Calculated properties

When Zr2MnSi2 in P4/mbm is calculated with r²SCAN, the Zr 4d projected DOS at the Fermi level (states/eV per Zr atom) is 0.74, the Mn 3d projected DOS at the Fermi level (states/eV per Mn atom) is 0.83 and the Si 3p projected DOS at the Fermi level (states/eV per Si atom) is 0.089.
We ran r²SCAN on CaCuLa2 in P4/mmm, no. 123 and found that its Ca 3d projected DOS at the Fermi level (states/eV per Ca atom) is 0.52, its La 5d projected DOS at the Fermi level (states/eV per La atom) is 1.04, its La 4f projected DOS at the Fermi level (states/eV per La atom) is 0.098 and its Cu 3d projected DOS at the Fermi level (states/eV per Cu atom) is 0.17.
When AgCaPtSr in F-43m, no. 216 is calculated with r²SCAN, the Sr 4d projected DOS at the Fermi level (states/eV per Sr atom) is 0.84, the Ca 3d projected DOS at the Fermi level (states/eV per Ca atom) is 0.52, the Pt 5d projected DOS at the Fermi level (states/eV per Pt atom) is 0.13 and the Ag 4d projected DOS at the Fermi level (states/eV per Ag atom) is 0.021.
When B5CuNi12 in Immm, no. 71 is calculated with r²SCAN, the Ni 3d projected DOS at the Fermi level (states/eV per Ni atom) is 0.55, the Cu 3d projected DOS at the Fermi level (states/eV per Cu atom) is 0.16 and the B 2p projected DOS at the Fermi level (states/eV per B atom) is 0.19.
When Al3PtY2 in P6_3/mmc, no. 194 is calculated with r²SCAN, the Y 4d projected DOS at the Fermi level (states/eV per Y atom) is 1.35, the Pt 5d projected DOS at the Fermi level (states/eV per Pt atom) is 0.43 and the Al 3p projected DOS at the Fermi level (states/eV per Al atom) is 0.26.
When InNi8Sn2 in Immm, no. 71 is calculated with r²SCAN, the Ni 3d projected DOS at the Fermi level (states/eV per Ni atom) is 0.83, the In 5s projected DOS at the Fermi level (states/eV per In atom) is 0.066, the In 5p projected DOS at the Fermi level (states/eV per In atom) is 0.17, the Sn 5s projected DOS at the Fermi level (states/eV per Sn atom) is 0.046 and the Sn 5p projected DOS at the Fermi level (states/eV per Sn atom) is 0.26.
When Mo2NbTi in P4/mmm, no. 123 is calculated with r²SCAN, the Ti 3d projected DOS at the Fermi level (states/eV per Ti atom) is 1.36, the Nb 4d projected DOS at the Fermi level (states/eV per Nb atom) is 0.62 and the Mo 4d projected DOS at the Fermi level (states/eV per Mo atom) is 1.30.
We ran r²SCAN on B6V2Zr in P6/mmm, no. 191 and found that its Zr 4d projected DOS at the Fermi level (states/eV per Zr atom) is 0.26, its V 3d projected DOS at the Fermi level (states/eV per V atom) is 1.40 and its B 2p projected DOS at the Fermi level (states/eV per B atom) is 0.079.
We ran r²SCAN on NpIr2B2C in I4/mmm and found that its Np 6d projected DOS at the Fermi level (states/eV per Np atom) is 0.24, its Np 5f projected DOS at the Fermi level (states/eV per Np atom) is 0.71, its Ir 5d projected DOS at the Fermi level (states/eV per Ir atom) is 0.42, its B 2p projected DOS at the Fermi level (states/eV per B atom) is 0.084 and its C 2p projected DOS at the Fermi level (states/eV per C atom) is 0.18.
When AlCaMg6 in Amm2, no. 38 is calculated with r²SCAN, the Ca 3d projected DOS at the Fermi level (states/eV per Ca atom) is 0.86 and the Al 3p projected DOS at the Fermi level (states/eV per Al atom) is 0.60.
We ran r²SCAN on Ca2La2Rh in P4/mmm, no. 123 and found that its Ca 3d projected DOS at the Fermi level (states/eV per Ca atom) is 0.45, its La 5d projected DOS at the Fermi level (states/eV per La atom) is 1.11, its La 4f projected DOS at the Fermi level (states/eV per La atom) is 0.088 and its Rh 4d projected DOS at the Fermi level (states/eV per Rh atom) is 0.14.
When La3Mg3Ir in Fd-3m is calculated with r²SCAN, the La 5d projected DOS at the Fermi level (states/eV per La atom) is 1.19, the La 4f projected DOS at the Fermi level (states/eV per La atom) is 0.099 and the Ir 5d projected DOS at the Fermi level (states/eV per Ir atom) is 0.15.
When Ti3CrB4 in Pmmm is calculated with r²SCAN, the Ti 3d projected DOS at the Fermi level (states/eV per Ti atom) is 0.48, the Cr 3d projected DOS at the Fermi level (states/eV per Cr atom) is 0.74 and the B 2p projected DOS at the Fermi level (states/eV per B atom) is 0.055.
We ran r²SCAN on AlY3 in Pm-3m, no. 221 and found that its Y 4d projected DOS at the Fermi level (states/eV per Y atom) is 0.90 and its Al 3p projected DOS at the Fermi level (states/eV per Al atom) is 0.16.
We ran r²SCAN+rVV10 on La4ScSe8Y3 in R-3m, no. 166 and found that its La 5d projected DOS at the Fermi level (states/eV per La atom) is 0.82, its La 4f projected DOS at the Fermi level (states/eV per La atom) is 0.22, its Y 4d projected DOS at the Fermi level (states/eV per Y atom) is 0.61, its Sc 3d projected DOS at the Fermi level (states/eV per Sc atom) is 1.05 and its Se 4p projected DOS at the Fermi level (states/eV per Se atom) is 0.070.
We ran r²SCAN on Ag14AlSi in Amm2, no. 38 and found that its Ag 4d projected DOS at the Fermi level (states/eV per Ag atom) is 0.042, its Al 3p projected DOS at the Fermi level (states/eV per Al atom) is 0.40 and its Si 3p projected DOS at the Fermi level (states/eV per Si atom) is 0.47.
We ran r²SCAN on NbNi3Zn2 in P4/mmm, no. 123 and found that its Nb 4d projected DOS at the Fermi level (states/eV per Nb atom) is 0.88, its Ni 3d projected DOS at the Fermi level (states/eV per Ni atom) is 0.48 and its Zn 3d projected DOS at the Fermi level (states/eV per Zn atom) is 0.008.